Computed values

formula, space group, case, functional, remark, result
HfTe3 (hafnium tritelluride), P21/m, -, r²SCAN+rVV10, -, E_exf 24.0 meV/Å^2
CuMo6Te6, C2, -, r²SCAN+rVV10, -, average QTAIM charge of Cu 0.23 e; average QTAIM charge of Mo 0.47 e; average QTAIM charge of Te -0.51 e
La3CI5, P-1, -, r²SCAN+rVV10, -, electron effective mass at 16° from the normal to the bc plane 0.79 m_e; me* at 7° from b 1.7 m_e; electron effective mass perpendicular to the ab plane 7.8 m_e
WVSiGe3, Cm, -, DFT-LDA, -, density of states N(E) averaged over approximately EF ± 0.2 eV 0.358 states/eV per atom
Ge2PSc6Se3, C2/m, -, r2SCAN meta-GGA, -, L* 69; a* coordinate in CIELAB color space 3; CIELAB yellow-blue coordinate b* 5; C* 6
Fe5Al4Si, P4/mmm, -, r2SCAN meta-GGA, -, lowest formation energy of an AB + BA antisite defect pair 0.36 eV
C2H4Sb4, Cc, 4.5 GPa, r²SCAN+D3(BJ), without LO-TO splitting, highest phonon wavenumber at q = 0 (without LO–TO splitting) 3038 cm-1
Ge2Sr2Zn, C2/m, -, r2SCAN meta-GGA, -, average Bader volume per Sr atom 20.5 Å^3; average Bader volume per Zn atom 20.3 Å^3; average Bader volume per Ge atom 32.4 Å^3